Calculated properties

crystal, symmetry, method, result
MgHg3Se2Te2, Cmm2, DFT (LDA), unit cell volume 479.7 Å³; number of formula units Z 2
InAlO3, R3, MACE-MPA-0 (machine-learned potential), unit cell volume (hexagonal axes) 334.6 Å³; number of atoms in the cell 30
Ni4Bi3PTe4, P3m1, r²SCAN+rVV10, unit cell volume (Z = 1) 273.2 Å³; volume per atom 22.77 Å³
MnIrCoGe, F-43m, TPSS, unit cell volume 207.3 Å³; number of formula units Z 4
MgCdSe2, P3m1, LAK, unit cell volume 114.0 Å³; number of formula units Z 1; volume per atom 28.50 Å³
Sc2TiTaN4, P2/m, DFT-r2SCAN, unit cell volume 84.64 Å³; number of formula units Z 1
BaTe (barium telluride), Pm-3m, DFT-PBEsol, unit cell volume 72.12 Å³; number of atoms in the cell 2
MgCdTeS, Pm, DFT-r2SCAN, unit cell volume (8 atoms) 235.3 Å³; volume per atom 29.41 Å³
Pb3O4 (red lead), P4_2/mbc, PBE+D3, unit cell volume (28 atoms) 530.0 Å³; volume per atom 18.93 Å³
SnCGeSi5, Pmm2, rev-vdW-DF2, unit cell volume (8 atoms) 155.1 Å³
ZnGeWO6, P-31c, DFT-PBEsol, unit cell volume (18 atoms) 182.6 Å³
FePdNi6, P-6m2, DFT-r2SCAN, unit cell volume 90.79 Å³; number of atoms in the cell 8
In2O3 (indium oxide), C2/m, DFT-r2SCAN, unit cell volume 369.5 Å³; number of atoms in the cell 30
TiTaWRu, P4mm, DFT-PBEsol, unit cell volume (4 atoms) 61.77 Å³
NiCu2, I4/mmm, MEAM (force field), unit cell volume (6 atoms) 68.96 Å³
WMo2Ga, P4_2/mmc, DFT-r2SCAN, unit cell volume 121.1 Å³; number of atoms in the cell 8; volume per atom 15.13 Å³